DFT results

Mo3Rh2Pt [P-6m2]; vdW-DF3-opt2; cell volume V (6 atoms) 88.54 Å³; volume per atom 14.76 Å³
ThReO₄(PO₄) [I4̄m2]; r2SCAN; cell volume V 357.5 Å³; number of atoms in the cell 22; volume per atom 16.25 Å³
AgCu4 [C2/m]; PBEsol; cell volume V 124.4 Å³; number of formula units Z 2
LiAlSe2 [I-42d]; PBEsol; cell volume V 366.2 Å³; number of formula units Z 4